DFT results

Compound & Symmetry & Theory & Formation energy of a surface S vacancy [eV] \\
\hline
HfS3 & P21/m & r2SCAN+D4 & 0.38 \\